Simulation summary

| formula | space group | method | L* (CIELAB colour) | CIELAB red-green coordinate a* | b* value | C* value in CIELAB color space |
|---|---|---|---|---|---|---|
| HfPd8Zn2 | C2/m, No. 12 | r2SCAN | 80 | 1 | 2 | 2 |
| V6GaP | Pm-3, No. 200 | r2SCAN | 81 | 1 | 1 | 1 |
| V2MoFe | P4/mmm | r2SCAN | 82 | -2 | 1 | 2 |
| YCu2In5 | Immm, No. 71 | r2SCAN | 88 | -1 | 2 | 2 |
| Ca3AuAl3Sn2 | P-62m, No. 189 | r2SCAN | 81 | 0.00 | 3 | 3 |
| CrMn2Zn | P4/mmm, No. 123 | r2SCAN | 73 | 2 | 6 | 6 |
| LaMg4In15 | P4/mmm, No. 123 | r2SCAN | 94 | 0.00 | 1 | 1 |
| CaY3Te4 | Cmmm, No. 65 | r2SCAN+rVV10 | 41 | 23 | -9 | 24 |
| GdYbCd2 | Fm-3m, No. 225 | r2SCAN | 77 | -5 | 2 | 5 |
| Zn5Ge | Cmmm | r2SCAN | 93 | 0.00 | -1 | 1 |
| Pd12CuSn3 | P4/mmm, No. 123 | r2SCAN | 83 | 0.00 | 2 | 2 |
| NiV2Se6 | C2/m | r2SCAN+rVV10 | 70 | 1 | -1 | 2 |
| TiIr3Al2 | P4/mmm | r2SCAN | 75 | 3 | 3 | 4 |
| La4Pd3Au | Pmm2, No. 25 | r2SCAN | 75 | 0.00 | 7 | 7 |
| CsCl-type ScCd | - | r2SCAN | 75 | -1 | 5 | 5 |
| ScRhAu2 | I-4m2 | r2SCAN | 78 | 7 | -3 | 8 |
| Hf6C5O | C2/m, No. 12 | r2SCAN | 61 | 1 | -4 | 4 |
| Mg2ZnAl | Pmmm, No. 47 | r2SCAN | 93 | -1 | -1 | 1 |
| Ti2In5 | P4/mbm, No. 127 | r2SCAN | 78 | 1 | 2 | 2 |
| Pd6Au5Al | Immm | r2SCAN | 82 | 1 | 5 | 5 |
| CaRhGe2 | Cmcm | r2SCAN | 70 | 3 | 1 | 3 |
| Sr4Pt2Ag | R-3m, No. 166 | r2SCAN | 77 | -4 | 13 | 13 |
| Ag3Ga2Sn2 | P-1, No. 2 | r2SCAN | 88 | 2 | 0.00 | 2 |
| Li4Yb(BO3)2 | Pnnm | r2SCAN | 35 | 0.00 | 6 | 6 |